Q: What does HSE06 + SOC give for electrons in Sr2P2O7 in Pnma?
A: The maximum PF/τ at 300 K is 2.9 ×10¹⁰ W/(m K² s), the maximum PF/τ at 600 K is 8.4 ×10¹⁰ W/(m K² s) and the maximum PF/τ at 900 K is 15 ×10¹⁰ W/(m K² s).

Task: estimate the r2SCAN + SOC result for electrons in rock-salt ZnSe (remark: The undoped crystal's own electrons and holes change the coefficient by 10 μV/K or more up to 10²⁰ per cm³ at 300 K, up to 10²⁰ at 600 K and up to 10²¹ at 900 K, and the second set's often at heavier doping and lower temperature too. Those values, of which some even have their sign reversed, hang on the overlap, and on giving electrons and holes the same relaxation time. r2SCAN can close a real gap. HSE06 gives these bands no gap).
Answer: maximum PF/τ at 300 K 2.0 ×10¹⁰ W/(m K² s), maximum PF/τ at 600 K 4.0 ×10¹⁰ W/(m K² s) and maximum PF/τ at 900 K 3.5 ×10¹⁰ W/(m K² s)

Q: What does r2SCAN + SOC give for electrons in BS2 in P2_1/c?
A: The maximum PF/τ at 300 K is 24 ×10¹⁰ W/(m K² s), the maximum PF/τ at 600 K is 47 ×10¹⁰ W/(m K² s) and the maximum PF/τ at 900 K is 54 ×10¹⁰ W/(m K² s).

Q: What does r2SCAN + SOC give for electrons in Cu2In2SiS6 in Cc (remark: The undoped crystal's own electrons and holes change the coefficient by 10 μV/K or more up to 10¹⁸ per cm³ at 900 K, and the second set's often at heavier doping and lower temperature too. Those values hang on the gap, and on giving electrons and holes the same relaxation time. r2SCAN usually makes a gap too narrow. HSE06 gives these bands a gap of 1.69 eV)?
A: The maximum PF/τ at 300 K is 1.8 ×10¹⁰ W/(m K² s), the maximum PF/τ at 600 K is 5.0 ×10¹⁰ W/(m K² s) and the maximum PF/τ at 900 K is 8.8 ×10¹⁰ W/(m K² s).

Task: estimate the HSE06 + SOC result for holes in chalcopyrite CuAlTe2.
Answer: maximum PF/τ at 300 K 5.7 ×10¹⁰ W/(m K² s), maximum PF/τ at 600 K 19 ×10¹⁰ W/(m K² s) and maximum PF/τ at 900 K 37 ×10¹⁰ W/(m K² s)

Task: estimate the HSE06 + SOC result for electrons in Ag2AlBS4 in I-4.
Answer: maximum PF/τ at 300 K with a Seebeck coefficient of at least 100 μV/K in magnitude 2.5 ×10¹⁰ W/(m K² s), maximum PF/τ at 600 K with a Seebeck coefficient of at least 100 μV/K in magnitude 12 ×10¹⁰ W/(m K² s) and maximum PF/τ at 900 K with a Seebeck coefficient of at least 100 μV/K in magnitude 35 ×10¹⁰ W/(m K² s)

Task: estimate the r2SCAN + SOC result for electrons in delta-SrSiO3.
Answer: maximum PF/τ at 300 K 2.9 ×10¹⁰ W/(m K² s), maximum PF/τ at 600 K 7.9 ×10¹⁰ W/(m K² s) and maximum PF/τ at 900 K 14 ×10¹⁰ W/(m K² s)

Task: estimate the r2SCAN + SOC result for holes in ordered YAgTe1.5Se0.5 in Cm (remark: The undoped crystal's own electrons and holes change the coefficient by 10 μV/K or more up to 10¹⁸ per cm³ at 900 K, and the second set's often at heavier doping and lower temperature too. Those values hang on the gap, and on giving electrons and holes the same relaxation time. r2SCAN usually makes a gap too narrow. HSE06 gives these bands a gap of 1.23 eV).
Answer: maximum PF/τ at 300 K with a Seebeck coefficient of at least 100 μV/K in magnitude 2.4 ×10¹⁰ W/(m K² s) and maximum PF/τ at 600 K with a Seebeck coefficient of at least 100 μV/K in magnitude 7.9 ×10¹⁰ W/(m K² s)

Q: What does HSE06 + SOC give for holes in ordered Mg0.5Cd0.5S in Cm?
A: The maximum PF/τ at 300 K with a Seebeck coefficient of at least 100 μV/K in magnitude is 15 ×10¹⁰ W/(m K² s).

Task: estimate the r2SCAN + SOC result for holes in AgB4O6F in C2 (remark: The holes are so heavy that they may hop rather than move in bands, which the calculation assumes).
Answer: maximum PF/τ at 300 K 7.4 ×10¹⁰ W/(m K² s), maximum PF/τ at 600 K 6.0 ×10¹⁰ W/(m K² s) and maximum PF/τ at 900 K 4.7 ×10¹⁰ W/(m K² s)

Task: estimate the r2SCAN + SOC result for electrons in RhSbAs in P21/c (remark: The undoped crystal's own electrons and holes change the coefficient by 10 μV/K or more up to 10¹⁹ per cm³ at 600 K and up to 10²⁰ at 900 K, and the second set's often at heavier doping and lower temperature too. Those values, of which some even have their sign reversed, hang on the gap, and on giving electrons and holes the same relaxation time. r2SCAN usually makes a gap too narrow. HSE06 gives these bands a gap of 0.59 eV).
Answer: maximum PF/τ at 300 K with a Seebeck coefficient of at least 100 μV/K in magnitude 13 ×10¹⁰ W/(m K² s)

Task: estimate the HSE06 + SOC result for electrons in La5Pb3P in P6_3/mcm.
Answer: maximum PF/τ at 600 K with a Seebeck coefficient of at least 100 μV/K in magnitude 13 ×10¹⁰ W/(m K² s)